Computed values

At the PET-OMAD-S (machine-learned potential) level, CaMgSc4In6 (C2/m) shows a volume of the conventional unit cell (Z = 2) of 542.8 Å³ and a volume per atom of 22.62 Å³. At the r²SCAN+SOC level, Al4P3Bi (R3m, no. 160) shows a unit cell volume (hexagonal axes) of 550.3 Å³ and a number of formula units Z of 3.